Simulation summary

We ran DFT-r2SCAN on HfTaNb14 in Cmmm, #65 and found that its Re εr at 633 nm wavelength is -4.3 and its imaginary part of the dielectric constant at a wavelength of 633 nm is 15.
We ran DFT-r2SCAN on ErRh3Si2 in P6/mmm, #191 and found that its Re εr at 633 nm wavelength is 0.81 and its imaginary part of the dielectric constant at a wavelength of 633 nm is 16.
We ran DFT-r2SCAN on MgHfCoNi in F-43m, #216 and found that its Re εr at 633 nm wavelength is -0.83 and its imaginary part of the dielectric constant at a wavelength of 633 nm is 20.
We ran DFT-r2SCAN on Sr2PdPt3Al4 in P-4m2, #115 and found that its Re εr at 633 nm wavelength is -11 and its imaginary part of the dielectric constant at a wavelength of 633 nm is 13.